Simulation summary

Within EAM (force field), NiFe (P4/mmm) is found to have a volume of the unit cell (Z = 3) of 67.86 Å³.

Sr₂TiSnO₆ (C2/m) was studied in rigid-ion Morse (force field) (remark: doubtful), where its unit cell volume equals 254.7 Å³ and its number of formula units Z equals 2.

PdNi (R-3m) was studied in CHGNet 0.3.0 (machine-learned potential), where its unit cell volume (hexagonal axes, 6 atoms) equals 80.38 Å³.

Within SCAN, WSb₂ (I4/mcm) is found to have a unit cell volume (12 atoms) of 247.6 Å³.